First-principles data

Task: estimate the QSGW result for AgSbBr₄ (C2/c, monoclinic).
Answer: minimum direct band gap (QSGW) 4.06 eV